First-principles data

Pt2AgAuGa4 (space group Pm), +2% (010) biaxial strain by r2SCAN meta-GGA → D(E) averaged from about 0.2 eV below to about 0.2 eV above EF 0.230 states/eV per atom, average in-plane stress (tensile positive) 2.359 GPa
LaZn (space group Pm-3m), in the LuZn lattice by r²SCAN+SOC → D(E) averaged from about 0.2 eV below to about 0.2 eV above EF 0.807 states/eV per atom, mean Fermi speed 5.602 10⁵ m/s
Ti3PbO (space group Pm-3m) by HSE06 hybrid DFT → D(E) averaged from about 0.2 eV below to about 0.2 eV above EF 0.391 states/eV per atom, spin polarisation in the vicinity of the Fermi level -3.73 %, G_VRH 89.15 GPa, isotropic Young's modulus in the Voigt–Reuss–Hill (VRH) scheme 203.2 GPa, second-order elastic constant C11 221.2 GPa, second-order elastic constant C12 30.25 GPa
Fe6PtPd (space group Fm-3m) by DFT-LDA → D(E) averaged from about 0.2 eV below to about 0.2 eV above EF 1.583 states/eV per atom, spin polarisation in the vicinity of the Fermi level -6.80 %, largest local magnetic moment (spin contribution) 2.424 μ_B
B19 MoPt, ε_[100] = -1%, uniaxial by DFT (PBEsol) → D(E) averaged from about 0.2 eV below to about 0.2 eV above EF 0.736 states/eV per atom, mean Fermi speed 3.677 10⁵ m/s, strain energy 2.447 meV per atom, stress along the uniaxial loading direction (positive for tension) -5.267 GPa
RhPdZnGa, slab model of the (110) surface, roughly 8 Å in thickness, outermost Ga sites occupied by Sn by SCAN+rVV10 → D(E) averaged from about 0.2 eV below to about 0.2 eV above EF 0.283 states/eV per atom
Ta2Se (space group P4/nmm), -3% (001) biaxial strain, out-of-plane dimension fixed by rVV10 → D(E) averaged from about 0.2 eV below to about 0.2 eV above EF 0.751 states/eV per atom, strain energy 38.15 meV per atom, average in-plane stress (tensile positive) -11.00 GPa
InMnVBr6 (space group P312) by r2SCAN meta-GGA → D(E) averaged from about 0.2 eV below to about 0.2 eV above EF 0.394 states/eV per atom, spin polarisation in the vicinity of the Fermi level 84.45 %, largest local magnetic moment (spin contribution) 4.540 μ_B
PbGe3 (space group R-3m) by DFT-LDA → D(E) averaged from about 0.2 eV below to about 0.2 eV above EF 0.088 states/eV per atom, G_VRH 34.35 GPa, isotropic Young's modulus in the Voigt–Reuss–Hill (VRH) scheme 85.67 GPa, second-order elastic constant C11 106.4 GPa, second-order elastic constant C12 33.70 GPa, second-order elastic constant C13 28.66 GPa
Fr2ZnF5 (space group P4/mmm), ε_[110] = +2%, uniaxial by TM (remark: doubtful: the average over energy may be far from the value at the Fermi level itself, and can even change the other way) → D(E) averaged from about 0.2 eV below to about 0.2 eV above EF 0.891 states/eV per atom
copper aluminum ditelluride (space group R3m), ε_[1-100] = +4.5%, uniaxial by r²SCAN+D3(BJ) → D(E) averaged from about 0.2 eV below to about 0.2 eV above EF 0.083 states/eV per atom
AuZn5 (space group F-43m) by HSEsol → D(E) averaged from about 0.2 eV below to about 0.2 eV above EF 0.244 states/eV per atom